First-principles data

compound & space group & method & result \\
\hline
NaLi3ZrSe2S2 & Cmm2 & DFT-PBEsol & cell volume 461.8 Å³; number of atoms in the cell 18 \\
CaF₆NaY & P3 & mBEEF & unit cell volume (Z = 1) 111.8 Å³ \\
NaPd2PtSi2 & Imm2 & DFT-r2SCAN & volume of the unit cell (Z = 4) 391.9 Å³ \\
rock-salt BiSe & - & PBE+D3(BJ) & volume of the conventional unit cell (Z = 4) 224.6 Å³; volume per atom 28.08 Å³ \\
Sn5Ge3 & Cm & optB88-vdW & volume of the conventional unit cell 517.8 Å³; number of formula units Z 2 \\
NbNi3 & Pmmn & revPBE & unit-cell volume (8 atoms) 100.8 Å³; volume per atom 12.60 Å³ \\
Ca₃N₄U & I4/mmm & DFT-HSE06 & cell volume 234.2 Å³; number of atoms in the cell 16 \\
PbBiO2I & P4/mmm & r2SCAN+rVV10 & cell volume (Z = 2) 220.7 Å³ \\
GeTa₈Te & P4/nmm & DFT-PBE & volume of the conventional unit cell 386.2 Å³; number of formula units Z 2 \\
ScRhNiCd & F-43m & HSEsol & volume of the unit cell 243.5 Å³; number of atoms in the cell 16 \\
F₈MgNbO₂V & Cm & PET-OMat-S+D3(BJ) (machine-learned potential) & volume of the conventional unit cell 396.9 Å³; number of formula units Z 2 \\
AlInN₂ & P3m1 & DFT-r2SCAN & unit cell volume 51.75 Å³; number of formula units Z 1; volume per atom 12.94 Å³ \\
Cd₃PbSe₄ & Pm3̄m & DFT-PBEsol & cell volume 190.7 Å³; number of atoms in the cell 8; volume per atom 23.84 Å³ \\
B2 RuTa & Pm3̄m & DFT-r2SCAN & unit cell volume 31.56 Å³; number of atoms in the cell 2 \\
B2 AlPd & Pm3̄m & DFT-r2SCAN & unit-cell volume (Z = 1) 28.41 Å³; volume per atom 14.20 Å³ \\
α-PbO2-type GeO₂ & - & SevenNet-0+D3(BJ) (machine-learned potential) & cell volume V (Z = 4) 112.2 Å³; volume per atom 9.353 Å³ \\
orthoferrite FeO₃Sm & Pnma & revPBE & volume of the conventional unit cell 242.4 Å³; number of formula units Z 4; volume per atom 12.12 Å³ \\
Hf₃O₈Ti & I4̄2m & DFT-PBE & conventional cell volume 265.3 Å³; number of formula units Z 2 \\
AsCd & Fm3̄m & PET-MAD-S 1.6 (machine-learned potential) & cell volume V (8 atoms) 175.1 Å³; volume per atom 21.89 Å³ \\
AsSeZr & Immm & r2SCAN+D4 & unit cell volume (12 atoms) 245.5 Å³; volume per atom 20.46 Å³ \\
MgPtZn & Amm2 & DFT-r2SCAN & unit cell volume (Z = 4) 182.6 Å³ \\
NaAu3Hf2O6 & C2/m & DFT-r2SCAN & unit-cell volume 350.9 Å³; number of formula units Z 2 \\
fluorite O₂U & - & vdW-DF2 & conventional cell volume 174.4 Å³; number of atoms in the cell 12; volume per atom 14.53 Å³ \\
S₂Sc₂Te & Immm & HSE06+D3 & unit cell volume (Z = 2) 237.8 Å³ \\
AlGa₅P₆ & P31m & DFT-PBEsol & conventional cell volume 241.6 Å³; number of atoms in the cell 12 \\
ZrSn3O6 & P4/mmm & SevenNet-0 (machine-learned potential) & unit cell volume 143.5 Å³; number of formula units Z 1; volume per atom 14.35 Å³ \\
SnTi₃ & P4/mmm & N12 & unit cell volume (Z = 1) 69.58 Å³ \\
AlNi & R3̄m & DFT-PBE & cell volume V (hexagonal axes, Z = 6) 156.6 Å³; volume per atom 13.05 Å³ \\
CdLa₂MnO₆ & R3̄ & MACE-MPA-0+D3(BJ) (machine-learned potential) & unit cell volume (hexagonal axes) 391.6 Å³; number of atoms in the cell 30; volume per atom 13.05 Å³ \\
Fe₆MnPt & P4/mmm & MACE-MPA-0 (machine-learned potential) & cell volume V (8 atoms) 97.05 Å³ \\
Ni₄Si₃V & Cmm2 & MACE-MPA-0 (machine-learned potential) & cell volume V 183.1 Å³; number of atoms in the cell 16 \\
Ac₂I₂Tl & R3̄m & rev-vdW-DF2 & unit cell volume (hexagonal axes, 15 atoms) 636.1 Å³ \\